Within DFT-r2SCAN, gallium sesquisulfide in Cm, no. 8 is found to have a conventional cell volume (30 atoms) of 671.1 Å³ and a volume per atom of 22.37 Å³. Within DFT-PBEsol, YInOSe$_2$ in P4/nmm, no. 129 is found to have a cell volume V (Z = 2) of 207.4 Å³. Rb$_2$GeF$_2$Cl$_4$ in I4/mmm, no. 139 was studied in DFT-PBEsol, where its volume of the unit cell (Z = 2) equals 449.8 Å³. Ta$_9$Ir in C2/m, no. 12 was studied in DFT-r2SCAN, where its volume of the unit cell equals 351.3 Å³ and its number of formula units Z equals 2. CsCl-type YIn was studied in mBEEF, where its unit-cell volume (2 atoms) equals 53.33 Å³ and its volume per atom equals 26.66 Å³. Within r2SCAN+rVV10, K$_2$CuSb in Cmcm, no. 63 is found to have a cell volume of 506.7 Å³ and a number of atoms in the cell of 16. Cu$_2$SeCl$_2$ in C2/c, no. 15 was studied in DFT-r2SCAN, where its unit cell volume (20 atoms) equals 387.6 Å³. Within DFT-PBEsol, Ca$_2$MgHgAs$_4$ in I$\bar{4}$m2, no. 119 is found to have a cell volume V of 349.5 Å³ and a number of formula units Z of 2. Ag$_2$TeI$_6$ in P$\bar{3}$1m, no. 162 was studied in MACE-MPA-0+D3(BJ) (machine-learned potential), where its unit cell volume equals 313.9 Å³ and its number of atoms in the cell equals 9. Within MACE-MPA-0 (machine-learned potential), Fe$_2$TlTe$_3$ in Cmcm, no. 63 is found to have a unit-cell volume of 678.0 Å³ and a number of formula units Z of 4. Within DFT (LDA), Mg$_2$Zn$_4$S$_2$TeSe$_3$ in C2, no. 5 is found to have a cell volume (Z = 2) of 556.1 Å³. Within rVV10, Nb$_2$MoSe$_6$ in C2/m, no. 12 is found to have a conventional cell volume (Z = 2) of 407.7 Å³. NaVS2 in P-3m1 was studied in DFT-r2SCAN, where its conventional cell volume (Z = 1) equals 73.01 Å³ and its volume per atom equals 18.25 Å³. ScZr$_3$Al$_2$ in Pnma, no. 62 was studied in DFT-r2SCAN, where its cell volume (Z = 4) equals 501.4 Å³. Cd4As2Se in P-6m2 was studied in DFT (LDA), where its cell volume V (7 atoms) equals 197.3 Å³. Ba$_4$ZnSn$_{11}$O$_{16}$ in Pm, no. 6 was studied in r2SCANh, where its unit cell volume (Z = 1) equals 626.6 Å³. Within DFT-r2SCAN, Ta3Nb2Se4 in Cm is found to have a unit cell volume (18 atoms) of 335.9 Å³. SrV$_{10}$O$_{15}$ in Cmce, no. 64 was studied in MACE-MPA-0 (machine-learned potential) (remark: doubtful: it relaxed to a cell whose proportions differ from the given one's by over 8%), where its unit cell volume equals 1186 Å³ and its number of atoms in the cell equals 104. PtCu2Al in P4/mmm was studied in DFT-PBEsol, where its cell volume (4 atoms) equals 51.48 Å³ and its volume per atom equals 12.87 Å³. Within DFT-PBEsol, SnPb4Ge5 in I-4 is found to have a volume of the conventional unit cell of 618.8 Å³ and a number of atoms in the cell of 20. Within BLYP, corundum-type titanium sesquioxide is found to have a cell volume V (hexagonal axes) of 325.9 Å³ and a number of formula units Z of 6. Within DFT-r2SCAN, BaCa$_2$O$_3$ in C2/m, no. 12 is found to have a volume of the unit cell of 2303 Å³ and a number of formula units Z of 24. Within PET-OMAD-S (machine-learned potential), cubic gallium(III) arsenide is found to have a unit cell volume of 181.7 Å³, a number of formula units Z of 4 and a volume per atom of 22.72 Å³. Within MS-PBEl, CaRuB in P4/nmm, no. 129 is found to have a unit-cell volume (Z = 2) of 130.1 Å³.